r²SCAN+rVV10 run on SnH6C2OSF2 in P-1 finished: field gradient Vzz (Sn) = -26.7 ×10²¹ V/m², field gradient's asymmetry (Sn) = 0.07, field gradient Vzz (O) = 16.9 ×10²¹ V/m², field gradient's asymmetry (O) = 0.19, quadrupole coupling size (O) = 10.5 MHz, highest NQR line (O) = 3.11 MHz
r²SCAN+rVV10 run on Cs2KPaS4 in P2/m finished: field gradient Vzz (K) = -2.01 ×10²¹ V/m², field gradient's asymmetry (K) = 0.85, quadrupole coupling size (K) = 2.94 MHz, highest NQR line (K) = 1.64 MHz, field gradient Vzz (Pa) = 31.1 ×10²¹ V/m², field gradient's asymmetry (Pa) = 0.86
r²SCAN run on SrCo6Ga12 in R-3m finished: field gradient Vzz (Sr) = 0.54 ×10²¹ V/m², field gradient's asymmetry (Sr) = 0.00, quadrupole coupling size (Sr) = 3.98 MHz, highest NQR line (Sr) = 0.663 MHz, field gradient Vzz (Co) = 0.93 ×10²¹ V/m², field gradient's asymmetry (Co) = 0.71
r²SCAN run on Sc2NiZnC in P4/mmm finished: field gradient Vzz (Sc) = -8.45 ×10²¹ V/m², field gradient's asymmetry (Sc) = 0.28, quadrupole coupling size (Sc) = 45.0 MHz, highest NQR line (Sc) = 9.56 MHz, field gradient Vzz (Ni) = -4.87 ×10²¹ V/m², field gradient's asymmetry (Ni) = 0.00
r²SCAN run on BaAuGa2Si in Imm2 finished: field gradient Vzz (Ba) = 1.40 ×10²¹ V/m², field gradient's asymmetry (Ba) = 0.03, quadrupole coupling size (Ba) = 8.00 MHz, highest NQR line (Ba) = 4.00 MHz, field gradient Vzz (Si) = -1.07 ×10²¹ V/m², field gradient's asymmetry (Si) = 0.21
r²SCAN+rVV10 run on Ca2CuSi in R3m finished: field gradient Vzz (Cu) = 7.75 ×10²¹ V/m², field gradient's asymmetry (Cu) = 0.00, quadrupole coupling size (Cu) = 41.2 MHz, highest NQR line (Cu) = 20.6 MHz, field gradient Vzz (Si) = 1.57 ×10²¹ V/m², field gradient's asymmetry (Si) = 0.00
r²SCAN run on NbIr in P4/mmm finished: field gradient Vzz (Nb) = -0.89 ×10²¹ V/m², field gradient's asymmetry (Nb) = 0.00, quadrupole coupling size (Nb) = 6.89 MHz, highest NQR line (Nb) = 1.15 MHz
r²SCAN run on Zr3TiZn2 in Cmmm finished: field gradient Vzz (Ti) = 1.86 ×10²¹ V/m², field gradient's asymmetry (Ti) = 0.87, quadrupole coupling size (Ti) = 11.1 MHz, highest NQR line (Ti) = 2.19 MHz, field gradient Vzz (Zn) = 1.48 ×10²¹ V/m², field gradient's asymmetry (Zn) = 0.57
r²SCAN+rVV10 run on zinc phosphorus trisulfide in C2/m finished: field gradient Vzz (Zn) = -1.08 ×10²¹ V/m², field gradient's asymmetry (Zn) = 0.06, quadrupole coupling size (Zn) = 3.20 MHz, highest NQR line (Zn) = 0.959 MHz, field gradient Vzz (P) = -0.92 ×10²¹ V/m², field gradient's asymmetry (P) = 0.12
r²SCAN run on TaWPd6 in Pmm2 finished: field gradient Vzz (Ta) = 12.4 ×10²¹ V/m², field gradient's asymmetry (Ta) = 0.15, quadrupole coupling size (Ta) = 948 MHz, highest NQR line (Ta) = 203 MHz, field gradient Vzz (W) = 8.97 ×10²¹ V/m², field gradient's asymmetry (W) = 0.53
r²SCAN run on LaAu2Ga3 in P6/mmm finished: field gradient Vzz (La) = 8.54 ×10²¹ V/m², field gradient's asymmetry (La) = 0.00, quadrupole coupling size (La) = 42.5 MHz, highest NQR line (La) = 9.11 MHz, field gradient Vzz (Ga) = 3.15 ×10²¹ V/m², field gradient's asymmetry (Ga) = 0.56
r²SCAN run on BaGe3 in P63/mmc finished: field gradient Vzz (Ba) = 2.57 ×10²¹ V/m², field gradient's asymmetry (Ba) = 0.00, quadrupole coupling size (Ba) = 14.7 MHz, highest NQR line (Ba) = 7.33 MHz, field gradient Vzz (Ge) = 8.26 ×10²¹ V/m², field gradient's asymmetry (Ge) = 0.60
r²SCAN run on Sr3RhC4 in C2/m finished: field gradient Vzz (Rh) = -22.9 ×10²¹ V/m², field gradient's asymmetry (Rh) = 0.26
r²SCAN run on Fe2PtCu in Cmmm finished: field gradient Vzz (Fe) = 4.80 ×10²¹ V/m², field gradient's asymmetry (Fe) = 0.23, field gradient Vzz (Cu) = -1.58 ×10²¹ V/m², field gradient's asymmetry (Cu) = 0.23, quadrupole coupling size (Cu) = 8.43 MHz, highest NQR line (Cu) = 4.25 MHz
r²SCAN+U run on BaCu(CO3)F2 in P63/m finished: field gradient Vzz (Ba) = -1.40 ×10²¹ V/m², field gradient's asymmetry (Ba) = 0.00, quadrupole coupling size (Ba) = 8.01 MHz, highest NQR line (Ba) = 4.01 MHz, field gradient Vzz (Cu) = 25.7 ×10²¹ V/m², field gradient's asymmetry (Cu) = 0.00
r²SCAN run on Fe2NiB in I-4 finished: field gradient Vzz (Ni) = -1.89 ×10²¹ V/m², field gradient's asymmetry (Ni) = 0.46, quadrupole coupling size (Ni) = 7.39 MHz, highest NQR line (Ni) = 3.82 MHz, field gradient Vzz (B) = 0.38 ×10²¹ V/m², field gradient's asymmetry (B) = 0.48
r²SCAN+rVV10 run on NOTT-400 (C16H8O10Sc2) finished: field gradient Vzz (Sc) = -2.24 ×10²¹ V/m², field gradient's asymmetry (Sc) = 0.75, quadrupole coupling size (Sc) = 11.9 MHz, highest NQR line (Sc) = 2.40 MHz
r²SCAN+U run on TlMgUCl6 in P-31c finished: field gradient Vzz (Tl) = -1.89 ×10²¹ V/m², field gradient's asymmetry (Tl) = 0.00, field gradient Vzz (Mg) = -0.11 ×10²¹ V/m², field gradient's asymmetry (Mg) = 0.00, quadrupole coupling size (Mg) = 0.530 MHz, highest NQR line (Mg) = 0.159 MHz
r²SCAN+U run on Fe2VO3(PO4) in Cm finished: field gradient Vzz (P) = 2.91 ×10²¹ V/m², field gradient's asymmetry (P) = 0.01
r²SCAN+rVV10 run on CsRb2BiCl6 in P21/c finished: field gradient Vzz (Cs) = 5.99 ×10²¹ V/m², field gradient's asymmetry (Cs) = 0.96, quadrupole coupling size (Cs) = 0.497 MHz, highest NQR line (Cs) = 0.096 MHz, field gradient Vzz (Rb) = 3.16 ×10²¹ V/m², field gradient's asymmetry (Rb) = 0.43
r²SCAN run on UFeB4 in Pbam finished: field gradient Vzz (Fe) = 2.18 ×10²¹ V/m², field gradient's asymmetry (Fe) = 0.53
r²SCAN run on V2FeB2 in Immm finished: field gradient Vzz (B) = 0.12 ×10²¹ V/m², field gradient's asymmetry (B) = 0.82, quadrupole coupling size (B) = 0.117 MHz, highest NQR line (B) = 0.065 MHz
r²SCAN run on Ca2Mg(BO3)2 in R-3m finished: field gradient Vzz (Ca) = 2.67 ×10²¹ V/m², field gradient's asymmetry (Ca) = 0.00, quadrupole coupling size (Ca) = 2.64 MHz, highest NQR line (Ca) = 0.565 MHz, field gradient Vzz (Mg) = -0.70 ×10²¹ V/m², field gradient's asymmetry (Mg) = 0.00
r²SCAN run on Cu2FeGeS4 in Pmn21 finished: field gradient Vzz (Cu) = -1.39 ×10²¹ V/m², field gradient's asymmetry (Cu) = 0.51, quadrupole coupling size (Cu) = 7.39 MHz, highest NQR line (Cu) = 3.85 MHz, field gradient Vzz (Fe) = -12.5 ×10²¹ V/m², field gradient's asymmetry (Fe) = 0.23